First-principles data

full-Heusler Co₂MnSn by DFT-PBE -> cell volume (Z = 4) 214.7 Å³